Calculations on C<sub>4</sub>O<sub>6</sub> (P2<sub>1</sub>/c) (at a pressure of 2 GPa) with r²SCAN+D3(BJ) yield a wavenumber of the lowest-lying optical phonon at the Brillouin zone centre (negative if imaginary) of -130.1 cm^-1.
Calculations on AcMgGeI (R-3m) with HSE06 hybrid DFT yield a computed bandgap energy of 1.34 eV.
Calculations on GaCoTeO<sub>6</sub> (P4<sub>2</sub>nm) with r²SCAN+U yield an electron occupation of the 5s subshell per tellurium atom of 0.7, a mean energy of the filled tellurium 5s states measured from the valence band edge of -10.15 eV, an electron occupation of the 5p subshell per tellurium atom of 1.3, a mean energy of the filled tellurium 5p states measured from the valence band edge of -5.95 eV, an electron occupation of the 2p subshell per oxygen atom of 5.0 and a mean energy of the filled oxygen 2p states measured from the valence band edge of -3.15 eV.
Calculations on a film of RhGe on Ge(111) with r2SCAN meta-GGA yield an interface energy per unit area of 0.75 J/m2.
Calculations on TiCoPdCu intermetallic (P4mm) with r2SCAN meta-GGA yield a formation energy per atom of -0.31 eV atom⁻¹.
Calculations on Ba<sub>3</sub>PCl<sub>3</sub> (Pm-3m) with r2SCAN meta-GGA yield a formation energy per atom of -2.34 eV atom⁻¹.
With HSE06 hybrid DFT, we obtain for the magnesium cobalt aluminum oxide Mg<sub>14</sub>CoAlO<sub>16</sub> (P4/mmm) a computed bandgap energy of 1.88 eV.
Calculations on Mg<sub>6</sub>GeO<sub>8</sub> (Fm-3m) with r2SCAN meta-GGA yield a specific heat c<sub>v</sub> at 298 K of 0.781 kJ/(kg K).
Calculations on Co<sub>2</sub>AuZn<sub>3</sub> intermetallic (Cmmm) with r²SCAN+SOC yield a magnetic anisotropy energy (MAE) of 0.050 meV per magnetic atom, a hardness parameter κ of 1.14, a theoretical maximum energy product of 39 kJ/m³ and a spin part of the magnetisation of 0.44 T.
With r2SCAN meta-GGA, we obtain for the (101) facet of SrMgPt intermetallic (Pnma) (SrPt-terminated, with Sr beneath) a surface formation energy of 0.69 J/m2.
With r²SCAN+rVV10 with HSE06 band edges, we obtain for Li on Zn's site in HgZn3Te4 (Pmn21) (site 4b at 0.25 0.34 0.49, in the growth that favours it most) a charge-state 0 formation energy (E<sub>F</sub> at the VB maximum) of 0.67 eV and a charge-state -1 formation energy (E<sub>F</sub> at the VB maximum) of 0.72 eV.
With r2SCAN meta-GGA, we obtain for Zr<sub>5</sub>CuAl<sub>2</sub> intermetallic (Pbam) a DOS at E<sub>F</sub> of 0.87 per eV per atom.
Calculations on the scandium phosphide Sc<sub>2</sub>P (Pnma) with r2SCAN meta-GGA yield a DOS at E<sub>F</sub> of 0.67 per eV per atom.
With r2SCAN meta-GGA, we obtain for NbVCrMn (F-43m) a net magnetization of 0.15 T and a spin polarization of the density of states at the Fermi level of -59 %.
Calculations on the zirconium tantalum nitride Zr<sub>4</sub>TaN<sub>4</sub> (I4/m) with r2SCAN meta-GGA yield a rigidity modulus of 143 GPa, a Young's modulus of elasticity of 359 GPa, a transverse contraction ratio of 0.25, a theoretical density of 8.58 g/cc, a bulk modulus −V(∂P/∂V) of 244 GPa and a universal anisotropy of 0.16.
Calculations on the zirconium manganese nickel antimonide Zr<sub>2</sub>MnNi<sub>3</sub>Sb<sub>3</sub> (Imm2) with r2SCAN meta-GGA yield a largest atom-resolved magnetic moment of 4.16 μ_B, a net magnetization of 0.00 T, a magnitude of the spin polarization at the Fermi level of 0.00 % and an energetic preference for ferromagnetism over the lowest-lying alternative ordering of -7 meV per magnetic atom.
Calculations on Sb migration by the interstitial mechanism in GaP (zinc-blende, charge +1) with CCSD(T) embedded in RPA+ (remark: The region's orbitals weren't clearly set apart from the rest in both structures, so the two regions may not be alike) yield a 3D migration barrier of 1.17 eV.
With r2SCAN meta-GGA, we obtain for Sc8PTe4S3 (R-3m) an avg. Im ε<sub>inter</sub> for λ from 800 to 2500 nm of 18.
With r²SCAN+rVV10, we obtain for the (100) surface of RhBi2 (P-1) a surface formation energy of 0.29 J/m2.
Calculations on O vacancy in SrBi2O6 (P-31m) (in equilibrium with the phases into which the crystal would decompose) with r²SCAN with HSE06 band edges yield a formation energy for E<sub>F</sub> in the middle of the band gap of 1.15 eV.
With r2SCAN meta-GGA, we obtain for Ca<sub>2</sub>TiPt<sub>4</sub>Ga<sub>3</sub> intermetallic (P-4m2) a rigidity modulus of 38.1 GPa, a Young's modulus of elasticity of 103 GPa, a transverse contraction ratio of 0.36, a theoretical density of 9.93 g/cc, a bulk modulus −V(∂P/∂V) of 119 GPa and a universal anisotropy of 0.86.
With r2SCAN meta-GGA, we obtain for AgAu<sub>2</sub>Zn<sub>6</sub> intermetallic (C2/m) a reflectivity for light of wavelength 450 nm of 72 %, a reflectivity for light of wavelength 550 nm of 71 %, a reflectivity for light of wavelength 633 nm of 71 % and a reflectivity for light of wavelength 650 nm of 72 %.
With r²SCAN+U, we obtain for the iron aluminum titanium oxide FeAlTiO<sub>5</sub> (Cmc2<sub>1</sub>) a formation energy per atom of -2.79 eV atom⁻¹.
Calculations on Nb<sub>6</sub>WMo<sub>5</sub> intermetallic (Immm) with r2SCAN meta-GGA yield a L* value of 79, a CIELAB a* of 3, a CIELAB b* (+ yellow, − blue) of -2 and a C* value in CIELAB color space of 4.
With r2SCAN meta-GGA, we obtain for Pd<sub>3</sub>ZnIn<sub>2</sub> intermetallic (P4/mmm) a free-carrier plasma energy without interband screening of 7.26 eV, a lowest bare plasma energy over all polarisations of 6.73 eV, a lowest bulk plasmon energy of 11.95 eV, a plasmonic FOM (−Re ε/Im ε) at 633 nm of 1.9, a percentage of solar radiation absorbed by an opaque slab of 27 % and a T<sub>lum</sub> (film thickness 10 nm) of 59 %.
Calculations on the barium neodymium titanium oxide BaNd<sub>2</sub>Ti<sub>3</sub>O<sub>10</sub> (Cmcm) with HSE06 hybrid DFT (remark: 4f levels left out) yield a computed E<sub>g</sub>^dir of 3.66 eV.
Calculations on the (10-11) facet of zirconium oxide Zr<sub>3</sub>O<sub>2</sub> (R-3c) (11.5 Å thick film) with HSE06 hybrid DFT yield an electronic density of states near the Fermi level (within about 0.2 eV) of 0.362 states/eV per atom.
Calculations on the potassium palladium vanadium sulfide K<sub>2</sub>PdVS<sub>4</sub> (Fddd) with HSE06 hybrid DFT yield a largest magnitude of the magnetisation integrated over one Pd-centred atomic sphere of 0.39 μ_B.
Calculations on chalcopyrite AlCuSe<sub>2</sub> with r²SCAN0 yield a unit cell dimension a of 5.607 Å and a c-axis length of 10.993 Å. As measured, it has a = 5.617, c = 10.92 Å (chalcopyrite, 298 K).
With r2SCAN meta-GGA, we obtain for MoPt<sub>6</sub>Al intermetallic (P4/mmm) a plasma frequency of 3.33 eV, a Fermi-surface rms average of v<sub>F</sub> of 3.43 ×10⁵ m/s, a ρλ of 17.7 ×10⁻¹⁶ Ω m², a smallest principal plasma frequency of 2.49 eV, a maximum plasma frequency of 3.67 eV and a ρλ product along the best axis of 15.1 ×10⁻¹⁶ Ω m².
Calculations on Mg<sub>6</sub>LaTi intermetallic (P4/mmm) with TPSS (remark: not the ground state) yield a magnetic moment per atom of 0.14 μ_B/atom.
Calculations on the lutetium manganese oxide LuMnO<sub>3</sub> (P6<sub>3</sub>cm) with r²SCAN+U yield a depth of the opposite-spin VBM below the overall VBM of 0.47 eV and a spin splitting between the conduction band edges of 0.61 eV.